Computed values

compound, space group, system, functional, remark, resistivity at 300 K [μΩ cm], experiment
Sc2Au3In2, R-3m, lattice fixed to that of Sc2Rh3In2, DFT-PBEsol, -, 41.1, -
Ti4AsInN2, P-6m2, -, DFT-PBEsol, -, 38.6, -
Ti2TaAu, Ama2, -, DFT-r2SCAN, -, 43.7, -
C15 HfW2, Fd-3m, -, PBEsol + SOC, -, 11.0, -
BaPtIn2, Cmcm, -, DFT-r2SCAN, -, 29.0, -
Ti3MoN2, Imm2, -, DFT-r2SCAN, -, 88.1, -
Ti6C3N2, C2/m, -, DFT-r2SCAN, -, 20.1, -
HfPtPd2, P4/mmm, -, DFT-PBEsol, -, 10.4, -
ErPdIn, P-62m, -, DFT-r2SCAN, -, 48.0, -
Nb3VZn2C2, P3m1, -, DFT-PBEsol, doubtful, 75.0, -
ScAl3 (scandium trialuminide), R-3m, -, DFT-PBEsol, -, 15.7, -
TiV5B8, P-4m2, -, DFT-r2SCAN, -, 15.1, -
Ca2PdPt2, Immm, -, PBEsol + SOC, -, 17.0, -
Pt (platinum), -, -, DFT-r2SCAN, -, 9.3, "resistivity = 9.8 μΩ cm (fcc, 273 K)"
CaAu2, Imma, -, DFT-r2SCAN, -, 13.0, -
Sc4SbTe3, I4/mmm, -, DFT-r2SCAN, -, 40.0, -